DFT results

- C10H9ClO3 (P-1, no. 2): r²SCAN+rVV10 energy above hull 209 meV/atom, cohesive energy 5.01 eV/atom, density 1.60 g/cm³
- Cl4Cs2NpO2 (C2/m, no. 12): r²SCAN+rVV10 shifted to the HSE06 gap refractive index at long wavelengths 1.72, electronic permittivity 2.94, refractive index at 589 nm 1.74, birefringence at long wavelengths 0.023, birefringence at 589 nm 0.039, Abbe number 36
- Bi3AsTe2 (C2/c): r²SCAN+rVV10 net moment 0.0 μB/atom
- Ag2BeGeTe4 (I-4, no. 82): HSE06+D3 net moment 0.0 μB/atom
- Hf2NbFe8Al (R3m): r²SCAN with spin–orbit coupling magnetic anisotropy constant 0.90 MJ/m³, magnetic anisotropy energy 0.12 meV per magnetic atom, magnetic hardness parameter 1.00, bound on the energy product 226 kJ/m³, spin magnetisation 1.07 T
- Pbam Ca2SnO4(010) on P42/mnm TiO2(110): r²SCAN+rVV10 with HSE06 band edges valence offset (film less substrate) -0.502 eV, conduction offset (film less substrate) 0.598 eV
- Cu4Sn2Sr (I4/mcm, no. 140), (001) plane strained biaxially by +2.4%, remaining dimensions unchanged: r²SCAN (remark: doubtful) energy relative to the unstrained cell 11.20 meV/atom
- double perovskite Ba2NbNdO6: r²SCAN mean on site force constant (Ba) 88 N/m, mean on site force constant (Nd) 231 N/m, mean on site force constant (Nb) 402 N/m, mean on site force constant (O) 148 N/m